Simulation summary

VRuSi [F-43m, No. 216]
functional: PET-OMat-S (machine-learned potential)
unit cell volume: 186.3 Å³
number of atoms in the cell: 12

V13Al3 [Amm2, No. 38]
functional: DFT-r2SCAN
volume of the conventional unit cell: 449.0 Å³
number of formula units Z: 2

CuGa3As2Se2 [P-4m2, No. 115]
functional: HSE06+D3
volume of the conventional unit cell (Z = 1): 173.1 Å³
volume per atom: 21.64 Å³

BaLa2WO7 [P21/c, No. 14]
functional: DFT-r2SCAN
unit cell volume: 646.8 Å³
number of formula units Z: 4